r2SCAN meta-GGA gives rhombohedral ZnRu2MgY4 in #166 a field gradient Vzz (Mg) of -0.26 ×10²¹ V/m², a field gradient's asymmetry (Mg) of 0.00, a quadrupole coupling size (Mg) of 1.23 MHz, a highest NQR line (Mg) of 0.369 MHz, a field gradient Vzz (Ru) of -0.56 ×10²¹ V/m² and a field gradient's asymmetry (Ru) of 0.00.